{"formula": "CuH3Mg", "sg": "Ama2, No. 40", "xc": "DFT-r2SCAN", "volume of the conventional unit cell (Z = 4) [Å³]": 191.6, "volume per atom [Å³]": 9.580}
{"formula": "CdO3Zn2", "sg": "P3m1, No. 156", "xc": "DFT-PBEsol", "unit cell volume (6 atoms) [Å³]": 79.08}
{"formula": "CrHgO6Pb2", "sg": "P-1, No. 2", "xc": "r²SCAN+rVV10", "conventional cell volume [Å³]": 327.0, "number of atoms in the cell": 20, "volume per atom [Å³]": 16.35}
{"formula": "Hf6Pb2Rh", "sg": "P-62m, No. 189", "xc": "DFT-r2SCAN", "conventional cell volume (9 atoms) [Å³]": 193.8, "volume per atom [Å³]": 21.54}
{"formula": "ClCs6IO2", "sg": "P-6m2, No. 187", "xc": "MACE-MPA-0 (machine-learned potential)", "unit cell volume [Å³]": 410.9, "number of atoms in the cell": 10}
{"formula": "AsO8TaV2", "sg": "Imm2, No. 44", "xc": "DFT-r2SCAN", "volume of the unit cell (Z = 2) [Å³]": 248.4}
{"formula": "PbTiO4", "sg": "Cmmm", "xc": "r²SCAN+rVV10", "unit-cell volume (Z = 2) [Å³]": 144.8}
{"formula": "Al19Co6", "sg": "C2/m, No. 12", "xc": "DFT-r2SCAN", "conventional cell volume (100 atoms) [Å³]": 1417}
{"formula": "Ge3Mg4Se5Te2", "sg": "R3m, No. 160", "xc": "MACE-MPA-0 (machine-learned potential)", "conventional cell volume (hexagonal axes, 42 atoms) [Å³]": 982.5}
{"formula": "Cu2S3Se", "sg": "R-3, No. 148", "xc": "DFT-PBE", "cell volume V (hexagonal axes) [Å³]": 623.2, "number of atoms in the cell": 36}
{"formula": "SrNi2Si", "sg": "R-3m", "xc": "r²SCAN+rVV10", "volume of the unit cell (hexagonal axes, 12 atoms) [Å³]": 216.8}
{"formula": "AlAs4In3", "sg": "Amm2, No. 38", "xc": "PET-OMAD-S (machine-learned potential)", "cell volume V [Å³]": 429.4, "number of formula units Z": 2}
{"formula": "IrO3Sr2", "sg": "Immm, No. 71", "xc": "DFT-r2SCAN", "unit cell volume [Å³]": 181.7, "number of formula units Z": 2}
{"formula": "GeO4S", "sg": "Pnma, No. 62", "xc": "r²SCAN+rVV10", "unit cell volume [Å³]": 315.1, "number of formula units Z": 4}
{"formula": "Ca2PbSnO6", "sg": "P21/c", "xc": "r²SCAN+rVV10", "volume of the conventional unit cell [Å³]": 257.8, "number of formula units Z": 2, "volume per atom [Å³]": 12.89}
{"formula": "A15 AuZr3", "sg": "Pm-3n, No. 223", "xc": "EAM (force field)", "conventional cell volume [Å³]": 183.9, "number of atoms in the cell": 8, "volume per atom [Å³]": 22.98}